tetragonal ordered Sr0.5Ca0.5F2 (space group P4/mmm) by DFT-LDA => unit cell volume (6 atoms) 83.97 Å³
orthorhombic Ca2Y2AgAuTe6 (space group Amm2) by PET-OMat-S+D3(BJ) (machine-learned potential) => unit cell volume (Z = 2) 671.9 Å³
tetragonal Y2Pt3GaSi4 (space group P-4m2) by r2SCAN meta-GGA => unit cell volume (10 atoms) 172.2 Å³
rhombohedral HfTiSi2 (space group R-3m) by DFT (PBEsol) => unit cell volume (hexagonal axes) 205.7 Å³, number of formula units Z 3
monoclinic Rb3LuF6 (space group P21/c) by r2SCAN meta-GGA => unit cell volume 408.4 Å³, number of formula units Z 2, volume per atom 20.42 Å³
monoclinic Al3B5As8 (space group Pm) by DFT (PBE) => unit cell volume 277.3 Å³, number of atoms in the cell 16
wurtzite AlAs by GFN1-xTB (tight binding) => unit cell volume 86.76 Å³, number of formula units Z 2, volume per atom 21.69 Å³
SiO2 (space group C2/m) by non-SCC DFTB (tight binding) => unit cell volume (18 atoms) 139.9 Å³, volume per atom 7.773 Å³
Ba2IrPdO6 (space group Fm-3m) by DFT (PBEsol) (remark: doubtful) => unit cell volume 533.6 Å³, number of atoms in the cell 40
Cu2InGaSe2S2 (space group Fmm2) by r2SCAN+SOC => unit cell volume 685.3 Å³, number of formula units Z 4
orthorhombic Ru4Al3Sn (space group Pmmm) by r2SCAN meta-GGA => unit cell volume (Z = 1) 112.6 Å³, volume per atom 14.08 Å³
Fe4Ni (space group R-3m) by MACE-MPA-0 (machine-learned potential) => unit cell volume (hexagonal axes) 176.7 Å³, number of atoms in the cell 15, volume per atom 11.78 Å³
orthorhombic Ag2HgSiSe2Te2 (space group Aem2) by MACE-MPA-0+D3(BJ) (machine-learned potential) => unit cell volume 904.7 Å³, number of atoms in the cell 32, volume per atom 28.27 Å³
rock-salt SnP (space group Fm-3m) by DFT (PBEsol) => unit cell volume (8 atoms) 167.5 Å³
rhombohedral Ga6Al2P5Sb3 (space group R3m) by DFT (PBEsol) => unit cell volume (hexagonal axes) 1118 Å³, number of formula units Z 3, volume per atom 23.29 Å³
hexagonal Ba2Au2SnAs (space group P-6m2) by r2SCAN meta-GGA => unit cell volume 179.1 Å³, number of formula units Z 1
tetragonal TiTa5Pt2 (space group P-4m2) by HSE12s => unit cell volume 135.1 Å³, number of formula units Z 1
tetragonal Co2Pt3Cu (space group P4/mmm) by r2SCAN meta-GGA => unit cell volume (6 atoms) 80.28 Å³, volume per atom 13.38 Å³
monoclinic RbTi2Br9 (space group P2/c) by r2SCAN+rVV10 => unit cell volume 721.0 Å³, number of atoms in the cell 24
cubic Ag4IBr3 (space group Pm-3m) by GFN1-xTB (tight binding) => unit cell volume 208.8 Å³, number of formula units Z 1
tetragonal Ti2HfNbRu4 (space group P4/mmm) by HSEsol+SOC => unit cell volume 119.2 Å³, number of formula units Z 1
monoclinic Os8Al4Ge3Si6 (space group Cc) by DFT (PBEsol) => unit cell volume 1196 Å³, number of formula units Z 4
CdHgTe2 (space group P-4m2) by Stillinger-Weber (force field) => unit cell volume 135.4 Å³, number of formula units Z 1
Co7Al (space group Fm-3m) by SevenNet-l3i5 (machine-learned potential) => unit cell volume (Z = 4) 352.5 Å³